Simulation summary

KBaPS4 (space group Pnma)
functional: DD-r²SCANH with spin-orbit coupling
calculated band gap: 4.31 eV

Sc2Co3Cu (space group R-3m)
functional: DFT-r2SCAN
shear modulus: 53 GPa
Young's modulus: 141 GPa

C4H5CdClN2O3 (space group P21/c)
functional: r²SCAN+rVV10
energy above hull: 164 meV/atom
cohesive energy: 4.58 eV/atom
density: 2.61 g/cm³

NiPdUO6 (space group P42nm)
functional: r²SCAN+U
electron mass (in the ab plane): 3.3 m_e
electron mass (along c): 30 m_e

YRu2SiC (space group Cmcm)
functional: DFT-r2SCAN
volume: 14.9 Å³/atom

ScNi7 (space group Fm-3m)
functional: DFT-r2SCAN
permittivity at 633 nm (ε1): -10
permittivity at 633 nm (ε2): 21

AlB2N3 (space group Cm), -1% biaxial strain parallel to (001)
functional: PBEsol on HSE06 bands+SOC
electron mobility at 300 K (mean over directions): 96.83 cm²/(V s)
electron mobility at 300 K (in the strained plane, on average): 102.0 cm²/(V s)
electron mobility at 300 K (normal to the strained plane): 86.45 cm²/(V s)

In3MoO7 (space group P21)
functional: r²SCAN+U and HSE06
electronic permittivity: 5.05
ionic permittivity: 32.4
refractive index: 2.25
birefringence: 0.102
reflectance below the gap: 0.147
electronic polarisability: 18.3 Å³ per formula unit